Crystal	Symmetry	Method	Result
CuScGeTe3	Cmcm	r2SCAN+rVV10	average net Bader charge per Cu atom 0.08 e; average net Bader charge per Sc atom 1.65 e; average net Bader charge per Ge atom 0.45 e; average net Bader charge per Te atom -0.73 e
Mg1 Pd1 Sr1	P4/nmm	r²SCAN	average net Bader charge per Sr atom 1.26 e; average net Bader charge per Mg atom 1.38 e; average net Bader charge per Pd atom -2.64 e
SrRhPd2Ga4	R-3m	r²SCAN	average net Bader charge per Sr atom 1.37 e; average net Bader charge per Rh atom -0.69 e; average net Bader charge per Pd atom -0.78 e; average net Bader charge per Ga atom 0.22 e
Bi4 Sc3 Sr2	P2_1/c	r2SCAN+rVV10	average net Bader charge per Sr atom 1.33 e; average net Bader charge per Sc atom 1.45 e; average net Bader charge per Bi atom -1.76 e
barium aluminosilicate	C2/c	r²SCAN	average net Bader charge per Ba atom 1.70 e; average net Bader charge per Al atom 2.58 e; average net Bader charge per Si atom 3.33 e; average net Bader charge per O atom -1.69 e
K2 Pb1 S1 Se1	P2_1/m	r2SCAN+rVV10	average net Bader charge per K atom 0.81 e; average net Bader charge per Pb atom 0.69 e; average net Bader charge per Se atom -1.09 e; average net Bader charge per S atom -1.22 e
MnIn2VCl6	P-1	r2SCAN+U	average net Bader charge per Mn atom 1.49 e; average net Bader charge per In atom 0.84 e; average net Bader charge per V atom 1.46 e; average net Bader charge per Cl atom -0.77 e
B4 O12 Sc3 Y1	P-1	r²SCAN	average net Bader charge per Y atom 2.33 e; average net Bader charge per Sc atom 2.19 e; average net Bader charge per B atom 2.42 e; average net Bader charge per O atom -1.55 e